Simulation summary

Ba₂CaN₄W (#61); r2SCAN; energy separation ΔE to the next valence band 0.00 eV